{"formula": "FeAcKH6", "sg": "P3m1", "xc": "PET-OMat-S (machine-learned potential)", "elastic stiffness constant C44 [GPa]": 24.56, "ν_H": 0.130, "polycrystalline P-wave velocity [km s⁻¹]": 3.338, "speed of sound (shear waves, polycrystal) [km s⁻¹]": 2.177, "elastic-constant Debye temperature T_D [K]": 312.5}
{"formula": "CrGaCs2F6", "sg": "Fm-3m", "xc": "r2SCAN+U", "net magnetic moment μ [μB/atom]": 0.00}
{"formula": "Fe2LaCaO6", "sg": "P2_1/m", "xc": "r2SCAN+U", "per-atom electron population of the occupied O(2p) states": 5.0, "occupied O 2p band centre relative to E_F [eV]": -2.88}
{"formula": "Ba6SeS5", "sg": "C2/m", "xc": "r2SCAN+rVV10", "remark": "without LO-TO splitting", "highest-frequency Γ mode without LO–TO splitting [cm-1]": 221}
{"formula": "K2SiP2", "sg": "Ibam", "xc": "r2SCAN and r2SCAN+rVV10", "highest LO frequency of the IR-active modes [cm-1]": 496}
{"formula": "CaB2TeO6", "sg": "R-3", "xc": "DFT (r2SCAN)", "volume [Å³/atom]": 11.8}
{"formula": "Al4Ni2CoTi", "sg": "P4/mmm", "xc": "hybrid DFT (HSE06)", "near-Fermi-level density of states (DOS, window half-width ≈ 0.4 eV) [states/eV per atom]": 0.321}
{"formula": "AgHfSi", "sg": "P-6m2", "xc": "DFT (r2SCAN)", "Drude plasma frequency [eV]": 2.93, "Fermi velocity v_F (rms) [×10⁵ m/s]": 3.35, "ρ·λ [×10⁻¹⁶ Ω m²]": 20.9, "ħω_p,min [eV]": 2.62, "ω_p,max [eV]": 3.46, "ρλ product along the best axis [×10⁻¹⁶ Ω m²]": 13.0}
{"formula": "Ba2CaMnV2F14", "sg": "C2/c", "xc": "r2SCAN+U", "average Bader charge of Ba [e]": 1.77, "average Bader charge of Ca [e]": 1.70, "average Bader charge of Mn [e]": 1.67, "average Bader charge of V [e]": 2.10, "average Bader charge of F [e]": -0.79}
{"formula": "MnSbO4", "sg": "I4_1md", "xc": "r2SCAN+U", "spontaneous magnetization [T]": 0.71}
{"formula": "Au7Ba2As", "sg": "P-4m2", "xc": "DFT (r2SCAN)", "real part of the relative permittivity at 633 nm": -3.1, "imaginary dielectric function ε_2(633 nm)": 19}
{"formula": "Ge5Si11", "sg": "P1", "case": "electrons", "xc": "HSE06 with spin–orbit coupling", "thermoelectric power (TEP) at 300 K with doping of 1e+18 per cubic centimetre [uV/K]": -498, "thermoelectric power (TEP) at 300 K with doping of 1e+19 per cubic centimetre [uV/K]": -302, "thermoelectric power (TEP) at 300 K with doping of 1e+20 per cubic centimetre [uV/K]": -124, "thermoelectric power (TEP) at 300 K with doping of 1e+21 per cubic centimetre [uV/K]": -36}